DFT results

We ran optB86b-vdW on C16 NiZr2 (I4/mcm, tetragonal) and found that its net magnetic moment per formula unit is 0.00 μB.
We ran DFT-r2SCAN on RbIn31 (I4/mmm) and found that its net magnetic moment per formula unit is 0.00 μB.